Q: What does r2SCAN give for Y<sub>2</sub>FeIrSi<sub>2</sub> (space group P-4m2)?
A: The log-log slope of magnetic moment versus volume is 4.04 and the bulk modulus (K) is 105 GPa.

Task: estimate the r2SCAN result for TbV4Fe8 (space group I4/mmm) (remark: 4f moments left out).
Answer: log-log slope of magnetic moment versus volume 1.33 and bulk modulus (K) 133 GPa

Task: estimate the r2SCAN result for TiAuZn<sub>4</sub> (space group P6/mmm).
Answer: log-log slope of magnetic moment versus volume 5.40 and bulk modulus (K) 117 GPa

Task: estimate the r2SCAN result for MgCr5Se8 (space group F-43m).
Answer: log-log slope of magnetic moment versus volume 0.38 and bulk modulus (K) 73.4 GPa

Task: estimate the r2SCAN result for Y3Co2Pd (space group P4/mmm).
Answer: log-log slope of magnetic moment versus volume 1.24 and bulk modulus (K) 82.6 GPa

Task: estimate the r2SCAN result for Ni7Al (space group Fm-3m).
Answer: log-log slope of magnetic moment versus volume 1.04 and bulk modulus (K) 206 GPa

Task: estimate the r2SCAN result for CrRh<sub>6</sub>Cu (space group P4/mmm).
Answer: log-log slope of magnetic moment versus volume 1.89 and bulk modulus (K) 240 GPa

Task: estimate the r2SCAN result for Hf<sub>2</sub>V<sub>3</sub>Mn (space group R-3m).
Answer: log-log slope of magnetic moment versus volume 2.82

Task: estimate the r2SCAN result for MnZn6 (space group R-3m).
Answer: log-log slope of magnetic moment versus volume 0.56 and bulk modulus (K) 85.9 GPa

Q: What does r2SCAN give for Cr3MnRh4 (space group I4/mmm)?
A: The log-log slope of magnetic moment versus volume is 0.94 and the bulk modulus (K) is 181 GPa.

Task: estimate the r2SCAN result for Ta<sub>3</sub>Fe (space group P4/mmm).
Answer: log-log slope of magnetic moment versus volume 2.56 and bulk modulus (K) 200 GPa

Task: estimate the r2SCAN result for Mo<sub>3</sub>Fe<sub>8</sub>Ir (space group P3m1).
Answer: log-log slope of magnetic moment versus volume 1.16 and bulk modulus (K) 195 GPa

Q: What does r2SCAN give for Ta<sub>2</sub>Cr<sub>2</sub>C<sub>3</sub> (space group C2/m)?
A: The log-log slope of magnetic moment versus volume is 3.69 and the bulk modulus (K) is 216 GPa.

Task: estimate the r2SCAN result for YCoP (space group P6<sub>3</sub>/mmc).
Answer: log-log slope of magnetic moment versus volume 3.32 and bulk modulus (K) 127 GPa

Q: What does r2SCAN give for inverse Heusler Fe<sub>2</sub>CoSi (space group F-43m)?
A: The log-log slope of magnetic moment versus volume is 1.30 and the bulk modulus (K) is 215 GPa.

Task: estimate the r2SCAN result for La<sub>2</sub>MnAgAs<sub>2</sub>O<sub>2</sub> (space group P-4m2).
Answer: log-log slope of magnetic moment versus volume 0.34 and bulk modulus (K) 71.7 GPa

Task: estimate the r2SCAN result for ordered Zr<sub>0.5</sub>Ti<sub>0.5</sub>Fe (space group P4/mmm).
Answer: log-log slope of magnetic moment versus volume 2.57 and bulk modulus (K) 97.5 GPa

Task: estimate the r2SCAN result for Ni<sub>3</sub>InTe<sub>2</sub> (space group I4/mmm).
Answer: log-log slope of magnetic moment versus volume 1.89 and bulk modulus (K) 81.0 GPa

Task: estimate the r2SCAN result for TaFeGe (space group P-62m).
Answer: log-log slope of magnetic moment versus volume 1.62 and bulk modulus (K) 190 GPa

Task: estimate the r2SCAN result for La5Sn3 (space group I4/mcm).
Answer: log-log slope of magnetic moment versus volume 1.28 and bulk modulus (K) 43.5 GPa

Q: What does r2SCAN give for Ta<sub>2</sub>Co<sub>3</sub>Au<sub>2</sub> (space group R-3m)?
A: The log-log slope of magnetic moment versus volume is 2.58 and the bulk modulus (K) is 174 GPa.

Q: What does r2SCAN give for Y<sub>10</sub>In<sub>3</sub>Bi<sub>3</sub> (space group P-62m)?
A: The log-log slope of magnetic moment versus volume is 2.52 and the bulk modulus (K) is 60.0 GPa.

Task: estimate the r2SCAN result for La12In3Ga (space group P4/mmm).
Answer: log-log slope of magnetic moment versus volume 14.7 and bulk modulus (K) 36.5 GPa

Q: What does r2SCAN give for VRu<sub>4</sub>Si<sub>3</sub> (space group P4/mmm)?
A: The log-log slope of magnetic moment versus volume is 0.80 and the bulk modulus (K) is 277 GPa.

Q: What does r2SCAN give for SrFeZr2N4 (space group Cmcm)?
A: The log-log slope of magnetic moment versus volume is 0.60 and the bulk modulus (K) is 171 GPa.

Q: What does r2SCAN give for CrMnAs<sub>2</sub> (space group Pnnm)?
A: The log-log slope of magnetic moment versus volume is 0.85 and the bulk modulus (K) is 76.8 GPa.

Task: estimate the r2SCAN+U result for Cr3O5 (space group C2/c).
Answer: log-log slope of magnetic moment versus volume 0.39 and bulk modulus (K) 212 GPa

Task: estimate the r2SCAN result for FeCoSb4 (space group P2/m).
Answer: log-log slope of magnetic moment versus volume 3.48 and bulk modulus (K) 87.2 GPa

Task: estimate the r2SCAN+rVV10 result for CoVSe<sub>2</sub> (space group P-4m2).
Answer: log-log slope of magnetic moment versus volume 0.52 and bulk modulus (K) 27.4 GPa

Task: estimate the r2SCAN result for Cr<sub>2</sub>PdAu<sub>6</sub> (space group C2/m).
Answer: log-log slope of magnetic moment versus volume 0.35 and bulk modulus (K) 144 GPa

Q: What does r2SCAN give for BaSrCaZn (space group P4mm)?
A: The log-log slope of magnetic moment versus volume is -0.35 and the bulk modulus (K) is 16.8 GPa.

Q: What does r2SCAN give for HfCo<sub>4</sub>Au (space group F-43m)?
A: The log-log slope of magnetic moment versus volume is 0.89 and the bulk modulus (K) is 188 GPa.